DFT results

TiGeO4 in Cmmm, orthorhombic by TASK -> calculated excess of the least direct gap over the band gap in TASK 0.00 eV